Simulation summary

CaRh3B2 (P6/mmm), (0001) surface, ending in half a plane of CaB2 over 3 Rh
functional: r2SCAN meta-GGA
work function: 3.21 eV

NaTl-type LiZn (Fd-3m), (110) surface, ending in LiZn over LiZn
functional: r2SCAN meta-GGA
work function: 3.75 eV

ordered SrAu2Ge1.5Si0.5 (P-4m2, no. 115), (112) surface, terminated by AuGe over Sr2Au2GeSi
functional: r2SCAN meta-GGA
work function: 3.88 eV

BaPtAl2 (Cmcm, no. 63), (001) surface, 7.3 Å slab
functional: rMS-RPBEl
work function: 3.21 eV